Computed values

IrRh [P4/mmm] by DFT (PBE) → density of electronic states g(E) within roughly 0.4 eV on either side of the Fermi level 1.202 states/eV per atom, enthalpy of mixing ΔH_mix with respect to pure Fm3̄m iridium and Fm3̄m rhodium 0.297 meV per atom
MgLi₂ [Cmcm, no. 63], neutral Mg vacancy (V(Mg)), periodic cell with 36 atoms by r2SCAN meta-GGA → density of electronic states g(E) within roughly 0.4 eV on either side of the Fermi level 0.452 states/eV per atom
V₃TiO₈ [Cmmm, no. 65] by DFT (PBEsol) → density of electronic states g(E) within roughly 0.4 eV on either side of the Fermi level 0.477 states/eV per atom, spin polarization ratio near the Fermi energy 76.67 %, maximum spin magnetic moment on a single atom 0.776 μ_B
PtAu [P4/mmm] by DFT (PBEsol) (remark: doubtful) → density of electronic states g(E) within roughly 0.4 eV on either side of the Fermi level 0.798 states/eV per atom
MoVS2TeSe [P3m1], 1 + 1 superlattice by DFT-LDA → density of electronic states g(E) within roughly 0.4 eV on either side of the Fermi level 0.440 states/eV per atom, maximum spin magnetic moment on a single atom 0.006 μ_B, spin polarization ratio near the Fermi energy -17.85 %
CuZr₂Se₄ [I4₁/amd, no. 141], neutral Zr vacancy (V(Zr)), periodic cell with 28 atoms by vdW-DF-cx → density of electronic states g(E) within roughly 0.4 eV on either side of the Fermi level 0.204 states/eV per atom
NbTaZrN₃ [C2/c, no. 15], +0.5% axial strain in the [001] direction by DFT (PBEsol) → density of electronic states g(E) within roughly 0.4 eV on either side of the Fermi level 0.348 states/eV per atom
Ir₃PdSi₈ [Cmmm, no. 65] by DFT-LDA → density of electronic states g(E) within roughly 0.4 eV on either side of the Fermi level 0.274 states/eV per atom
Ta₂SeS₃, 2D sheet by DFT (PBE) (remark: doubtful) → density of electronic states g(E) within roughly 0.4 eV on either side of the Fermi level 0.599 states/eV per atom
TaNb2WO8 [P-1] by DFT (PBEsol) → density of electronic states g(E) within roughly 0.4 eV on either side of the Fermi level 0.447 states/eV per atom
MoTiZr₂Si₈ [P2, no. 3] by LAK → density of electronic states g(E) within roughly 0.4 eV on either side of the Fermi level 0.300 states/eV per atom
Sn2Pt2S2SbSe5 [Cm], far pair by r²SCAN+rVV10 → density of electronic states g(E) within roughly 0.4 eV on either side of the Fermi level 0.244 states/eV per atom
LaLu3Te12, sheet by DFT (PBE) (remark: doubtful) → density of electronic states g(E) within roughly 0.4 eV on either side of the Fermi level 0.269 states/eV per atom
Ni₂FeMn [Imm2, no. 44], (100) in-plane biaxial strain of +1%, no out-of-plane cell relaxation by DFT (PBEsol) → density of electronic states g(E) within roughly 0.4 eV on either side of the Fermi level 1.376 states/eV per atom, maximum spin magnetic moment on a single atom 2.410 μ_B, strain energy per atom 2.529 meV per atom, mean in-plane normal stress in the tension-positive convention 3.619 GPa
MoZr₄C₅ [R3̄m, no. 166], C-site Se (Se(C)) (site 3 of 3), dopant: Se, 20% by r2SCAN meta-GGA → density of electronic states g(E) within roughly 0.4 eV on either side of the Fermi level 0.434 states/eV per atom
NbW₃S₈ [P6̄m2, no. 187], (0001) in-plane biaxial strain of +3%, no out-of-plane cell relaxation by LDA+SOC (remark: doubtful) → density of electronic states g(E) within roughly 0.4 eV on either side of the Fermi level 0.193 states/eV per atom
HgAc₄LiGe₂ [R3̄m, no. 166] by r2SCAN meta-GGA → density of electronic states g(E) within roughly 0.4 eV on either side of the Fermi level 0.809 states/eV per atom
CaF2-type NiSi₂ by TPSS → density of electronic states g(E) within roughly 0.4 eV on either side of the Fermi level 0.273 states/eV per atom
AlPdHf [F4̄3m, no. 216], Pd-site Ag (Ag(Pd)), dopant: Ag, 12.5% by PW91 (remark: doubtful) → density of electronic states g(E) within roughly 0.4 eV on either side of the Fermi level 1.028 states/eV per atom
W₃SnO₈ [Immm, no. 71] by RPBE → density of electronic states g(E) within roughly 0.4 eV on either side of the Fermi level 0.426 states/eV per atom
Al₂TiHf₃C₂ [P3m1, no. 156], Ti-site W (W(Ti)), substitution level 1/4 by DFT (PBE) → density of electronic states g(E) within roughly 0.4 eV on either side of the Fermi level 0.341 states/eV per atom
Sb [Pm3̄m, no. 221], initial space group R3̄m by rev-vdW-DF2 (remark: doubtful) → density of electronic states g(E) within roughly 0.4 eV on either side of the Fermi level 0.507 states/eV per atom
Ni₂AlBe [Fm3̄m, no. 225] by MS2 → density of electronic states g(E) within roughly 0.4 eV on either side of the Fermi level 0.513 states/eV per atom, excess enthalpy over a mechanical mixture of Pm3̄m BeNi and Pm3̄m AlNi 65.66 meV per atom
SrMn2As2 [P-3m1], neutral As vacancy, under -1.6% of biaxial strain in the (0001) plane (on the ordered crystal's own axes), 30-atom cell by DFT (PBE) (remark: doubtful) → density of electronic states g(E) within roughly 0.4 eV on either side of the Fermi level 0.417 states/eV per atom, spin polarization ratio near the Fermi energy -0.11 %